[r²SCAN] BaZn2As2 (space group P-3m1, #164), -2% biaxial strain in the (0001) plane: absorption edge at α = 10 μm⁻¹ = 1.673 eV, spectral reflectance at 589 nm = 39.64 %, refractive index at a wavelength of 589 nm = 4.002, extinction coefficient at 589 nm = 1.226, refractive index at a wavelength of 193 nm = 1.225, extinction coefficient at 193 nm = 2.373
[r²SCAN] TiIrZnAl (space group F-43m, #216): average Ti Bader charge = 1.42 e, average Ir Bader charge = -3.05 e, average Zn Bader charge = -0.22 e, average Al Bader charge = 1.84 e
[r2SCAN+rVV10] TiTe3 (space group P21/m, #11): resistivity–mean free path product = 27.5 10⁻¹⁶ Ω m², product of bulk resistivity and mean free path along the most favourable axis = 13.2 10⁻¹⁶ Ω m², (ρλ)_max (worst axis) = 301.3 10⁻¹⁶ Ω m², transport spin polarization (negative if minority spins dominate) = 0.00 %
[r²SCAN] ReRu3 (space group P63/mmc): volume = 14 Å3/atom